- CdHg₃Zn₄Te₈ in P3m1: SOGGA volume of the conventional unit cell 491.7 Å³, number of formula units Z 1, volume per atom 30.73 Å³
- Ga₂Ge₂O₇ in P2₁/c: r2SCAN unit cell volume 476.1 Å³, number of formula units Z 4
- FeCu₃ in I4/mmm: r2SCAN+rVV10 unit cell volume (8 atoms) 92.66 Å³
- tungsten trisulfide in P4/nmm: PBEsol cell volume (Z = 2) 233.6 Å³
- Sc₃Ti₂Si₃ in P6₃/mcm: r2SCAN volume of the conventional unit cell 283.7 Å³, number of formula units Z 2
- Sc₄MgAl₈ in R3m: r2SCAN volume of the conventional unit cell (hexagonal axes, 39 atoms) 721.9 Å³
- AgCu₂ in I4/mmm: SevenNet-l3i5 (machine-learned potential) conventional cell volume 83.99 Å³, number of atoms in the cell 6, volume per atom 14.00 Å³
- NaSrPb₃B₃N₆ in R-3m: HSE06 unit cell volume (hexagonal axes) 649.2 Å³, number of formula units Z 3, volume per atom 15.46 Å³
- V₆GeAl in Pm-3: SevenNet-0 (machine-learned potential) cell volume V 109.9 Å³, number of atoms in the cell 8
- Hg₂Zn₃S₂Te₃ in R3m: PET-OMat-S (machine-learned potential) volume of the conventional unit cell (hexagonal axes, 30 atoms) 852.8 Å³, volume per atom 28.43 Å³
- fcc gold: EAM (force field) unit-cell volume (4 atoms) 67.92 Å³
- K₂Mn₂Sb₂O₇ in P-3m1: PBE+U unit cell volume 261.6 Å³, number of formula units Z 1, volume per atom 20.12 Å³
- Hf2ZrSnO8 in I-42m: PBE cell volume 278.1 Å³, number of formula units Z 2
- beta-zinc diphosphide in P2₁/c: r2SCAN unit cell volume 470.6 Å³, number of formula units Z 8
- WTaSe₃Te in P3m1: rev-vdW-DF2 unit cell volume 138.2 Å³, number of formula units Z 1, volume per atom 23.04 Å³
- Fe₅Co₂MnNi₂ in P4/mmm: MACE-MPA-0 (machine-learned potential) cell volume V 116.5 Å³, number of atoms in the cell 10
- YSc₂In₃N₆ in C2/m: SevenNet-l3i5+D3(BJ) (machine-learned potential) volume of the unit cell (24 atoms) 301.9 Å³
- HfTi₂C₂N in P3m1: PET-OMat-S (machine-learned potential) volume of the unit cell (Z = 1) 64.81 Å³
- Ti₃C₂Si MAX phase: PET-OMat-S (machine-learned potential) unit-cell volume (12 atoms) 145.3 Å³
- C₅H₁₀F₆N₂O₄Se₂ in P2₁/c: SevenNet-0+D3(BJ) (machine-learned potential) unit cell volume 1267 Å³, number of atoms in the cell 116
- InAsTe₃ in Cm: r2SCAN+rVV10 unit cell volume (Z = 2) 298.2 Å³, volume per atom 29.82 Å³
- KPbAs in P6₃/mmc: r2SCAN cell volume 171.2 Å³, number of formula units Z 2, volume per atom 28.54 Å³
- YAu₂Si₂ in I4/mmm: r2SCAN cell volume V (Z = 2) 183.7 Å³
- NaGaO2 in Pna21: r2SCANh unit cell volume (Z = 4) 208.0 Å³, volume per atom 13.00 Å³